Calculated properties

PBEsol predicts that InHf6N3 (space group P21/m) has a calculated electronic band gap of 0.00 eV.